compound & space group & system & theory & electron work function [eV] \\
\hline
intermetallic NbTc$_2$(101) surface & I4/mmm & - & r2SCAN & 4.38 \\
Ta$_4$C$_3$ (tantalum carbide) & R3m & (10-11) slab, terminated by Ta over C and C & r2SCAN & 3.93 \\